DFT results

DFT-r2SCAN gives tetragonal YPt7P2 in I4/mmm, #139 a Fermi-level density of states g(EF) in the presence of SOC of 0.32 per eV per atom and an E_coh (SOC) of 5.34 eV/atom.

DFT-r2SCAN predicts that cubic Ti6PtIn in Pm-3, #200 has a Fermi-level density of states g(EF) in the presence of SOC of 1.07 per eV per atom.

r2SCAN+rVV10 gives rhombohedral MnHf3Se8 in R-3m, #166 a Fermi-level density of states g(EF) in the presence of SOC of 0.17 per eV per atom.

DFT-r2SCAN predicts that rhombohedral UCo5 in R-3m, #166 has a Fermi-level density of states g(EF) in the presence of SOC of 0.94 per eV per atom.

DFT-r2SCAN gives trigonal Cs3Ag2AcF9 in P-3m1, #164 a Fermi-level density of states g(EF) in the presence of SOC of 0.22 per eV per atom.

DFT-r2SCAN predicts that orthorhombic Pa2NHTe2 in Ibam, #72 has a Fermi-level density of states g(EF) in the presence of SOC of 0.75 per eV per atom.

DFT-r2SCAN gives In3Sn2Bi in P21/m a Fermi-level density of states g(EF) in the presence of SOC of 0.45 per eV per atom.

DFT-r2SCAN gives trigonal Ba3Pd2PaO9 in P-3m1, #164 a Fermi-level density of states g(EF) in the presence of SOC of 0.15 per eV per atom.

DFT-r2SCAN gives tetragonal TaNi7P2 in I4/mmm, #139 a Fermi-level density of states g(EF) in the presence of SOC of 0.80 per eV per atom and an E_coh (SOC) of 5.05 eV/atom.

DFT-r2SCAN predicts that Y4PtGa3 in Imm2 has a Fermi-level density of states g(EF) in the presence of SOC of 0.57 per eV per atom.

DFT-r2SCAN predicts that tetragonal WFe3Al2 in P4/mmm, #123 has a Fermi-level density of states g(EF) in the presence of SOC of 0.50 per eV per atom and an E_coh (SOC) of 4.85 eV/atom.

DFT-r2SCAN gives Fr2TaTe3O12 in R-3m a Fermi-level density of states g(EF) in the presence of SOC of 0.16 per eV per atom.